Calculated properties

| compound | symmetry | case | method | remark | result | lab value |
|---|---|---|---|---|---|---|
| LiCuIn2Te4 | I-4 | (1 0 1) surface plane | r2SCAN | - | surface energy 0.4 J/m2 | - |
| Ra2MnCl6 | P21/c | - | r²SCAN+U+rVV10 | - | rms displacement of Ra along the a axis at 298 K 0.135 Å; root-mean-square displacement of radium atoms along b at 298 K 0.130 Å; 298 K rms displacement ⟨u_c²⟩^(1/2) of radium atoms 0.128 Å; rms displacement of Mn along the a axis at 298 K 0.136 Å; root-mean-square displacement of manganese atoms along b at 298 K 0.136 Å; 298 K rms displacement ⟨u_c²⟩^(1/2) of manganese atoms 0.135 Å | - |
| Rb4Ac3NpTe8 | R-3m | - | r²SCAN+rVV10 | - | magnitude of the Np spin magnetic moment with spin-orbit coupling 3.75 Bohr magnetons; total spin magnetic moment with spin-orbit coupling 3.88 μB per formula unit | - |
| Ca2HgBr6 | C2/m | - | GLLB-SC | doubtful | hole eff. mass (directional harmonic avg.) 1.263 m0 | - |
| Ta4Si3P | R-3m | - | PET-MAD-S 1.6 (machine-learned potential) | - | elastic stiffness coefficient c44 111.5 GPa; Hill-averaged Poisson ratio 0.324; polycrystalline longitudinal elastic wave velocity v_l 4.822 km/s; polycrystalline shear wave velocity 2.459 km/s; elastic-constant Debye temperature T_D 321.8 K | - |
| Rb2RuF6 | P-3m1 | - | HSE06 | - | theoretical minimum direct energy gap 2.50 eV | - |
| WFe5Al2 | I4/mmm | - | r2SCAN | - | d_NN(Fe–Al) 2.54 Å; closest Fe–Fe contact distance 2.54 Å; d_NN(W–Fe) 2.54 Å | - |
| amorphous Ge44Te21Se35 (at.%) | - | - | r²SCAN+rVV10 | a learned potential made the glass; its conductivities tend to be high | minimum thermal conductivity at 300 K (Cahill-Pohl model) 0.31 W m-1 K-1; high-T Cahill-Watson-Pohl minimum thermal conductivity 0.32 W m-1 K-1; compressional wave velocity 2.54 km/s; v_T 1.40 km/s | - |
| Pb2Se5 | C2 | (100) surface | r²SCAN+rVV10 | - | surface energy 0.2 J/m2 | - |
| MnPd6In3 | P21/m | - | r2SCAN | - | per-atom electron population of the occupied In(5p) states 2.1; centroid of the occupied In 5p PDOS (E_F = 0) -3.80 eV | - |
| La5RuIr2 | Cm | - | r2SCAN | - | per-atom electron population of the occupied Ir(5d) states 8.0; centroid of the occupied Ir 5d PDOS (E_F = 0) -2.58 eV | - |
| HgCl3 | C2 | - | EV93 | - | mean electronic dielectric constant ε_∞ 3.318; long-wavelength index of refraction (isotropic average) 1.821 | - |
| CaOCl | C2/m | sheet, 1 layer | MACE-MPA-0+D3(BJ) (machine-learned potential) | - | energy of cleavage 0.2 J/m2 | - |
| AuIn | P63/mmc | - | r2SCAN | - | theoretical bandgap 0.0 eV | AuIn (phase not stated): band gap 0 eV (a metal, no gap) |
| Nb5Ga3 | I4/mcm | (1 1 0) surface plane, top layer a half layer of Ga, then 2 Nb | r2SCAN | - | WF 4.2 eV | - |
| Ag2ZnAlTe4 | Ama2 | - | r2SCAN | - | V/N 30 Å3/atom | - |
| FeNi2Pt | I-4m2 | - | r2SCAN | - | Fe 3d partial density of states at the Fermi level per eV per Fe atom 0.43; Ni 3d partial density of states at the Fermi level per eV per Ni atom 1.34; Pt 5d partial density of states at the Fermi level per eV per Pt atom 0.35 | - |
| La2Pd4SnSb3 | P-4m2 | - | r2SCAN | - | d_NN(Pd–Sb) 2.60 Å; d_NN(Pd–Sn) 2.69 Å; d_NN(La–Pd) 3.46 Å | - |
| Ho3Ru2Ge3 | Cmcm | - | r2SCAN | - | elastic tensor component C44 58.9 GPa; elastic tensor component C55 61.6 GPa; elastic tensor component C66 74.4 GPa | - |
| Y2TiIr4P3 | P-4m2 | - | r2SCAN | - | average Bader charge of Y 1.79 e; average Bader charge of Ti 1.41 e; average Bader charge of Ir -0.95 e; average Bader charge of P -0.39 e | - |
| AgMnSbCl6 | P-31c | - | r²SCAN+U+rVV10 | - | Ag-site V_zz -0.30 ×10²¹ V/m²; silver electric field gradient (EFG) asymmetry parameter 0.00; Mn-site V_zz 0.141 ×10²¹ V/m²; manganese electric field gradient (EFG) asymmetry parameter 0.00; modulus of the manganese nuclear quadrupole coupling e²Qq/h 1.13 MHz; maximum manganese nuclear quadrupole resonance (NQR) frequency 0.338 MHz | - |
| orthorhombic Sr2Ta2O7(010)/cubic ZnSe(110) heterojunction | - | - | r²SCAN+rVV10 with HSE06 band edges | - | valence band offset ΔE_v (positive if lower in ZnSe) -2.70 eV; conduction band offset ΔE_c (positive if lower in ZnSe) -0.68 eV | - |
| SrPuF5 | C2/c | - | r²SCAN shifted to the HSE06 gap | - | zero-frequency electronic refractive index 1.57; ion-clamped dielectric constant 2.46; refractive index n (λ = 589 nm) 1.58; long-wavelength birefringence 0.008; birefringence at 589 nm 0.011; Abbe number 57 | - |
| ordered Mg0.125Cd0.875S | P3m1 | Hg-on-Cd substitution (site 2 of 3), 1/14 substitution | PBEsol+D3(BJ) | doubtful: it includes the strain energy of another functional's geometry | substitutional energy 0.8 eV | - |